Ag3Sb (Pmmn)
functional: DFT-r2SCAN
mean on site force constant (Ag): 45 N/m
mean on site force constant (Sb): 68 N/m

CsMo3Te3 (P63/m)
functional: r²SCAN+rVV10
shear modulus: 18.3 GPa
Young's modulus: 46.1 GPa
Poisson ratio: 0.26
density: 6.53 g/cm³
hydrostatic bulk modulus: 26.0 GPa
universal anisotropy index: 3.0